First-principles data

[r2SCAN meta-GGA] B2Ir2Nb in Imm2, #44: net magnetic moment = 0.00 μB per formula unit
[r2SCAN meta-GGA] Cu2Eu3In9 in Immm, #71 (remark: the magnetic order is undecided): net magnetic moment = 0.00 μB per formula unit
[r2SCAN+D4] cubic niobium-tin: net magnetic moment = 0.5 μB per formula unit
[DFT (PBE)] Ca3Ge2Mn3Sn in P4/nmm, #129: net magnetic moment = 0.00 μB per formula unit
[r2SCAN+rVV10] LiTl2InF6 in Fm-3m: net magnetic moment = 0.00 μB per formula unit
[DFT (PBEsol)] AsTeU in P4/nmm, #129: net magnetic moment = 2.24 μB per formula unit
[r2SCAN+U] Ni2O5Si in Pm, #6: net magnetic moment = 0.50 μB per formula unit
[DFT (PBE)] B2Ir5Mg2Ni in P4/mbm, #127 (remark: other calculations of this phase find no net moment): net magnetic moment = 0.64 μB per formula unit
[r2SCAN0] Ba7Sr8Ca(O2)16 in P1: net magnetic moment = 0.00 μB per formula unit
[r2SCAN+rVV10] antifluorite potassium telluride: net magnetic moment = 0.00 μB per formula unit
[r2SCAN+rVV10] GdHfN71W3 in P1, #1: net magnetic moment = 0.00 μB per formula unit
[r2SCAN meta-GGA] AlCoNiSc in F-43m, #216 (remark: the magnetic order is undecided): net magnetic moment = 0.00 μB per formula unit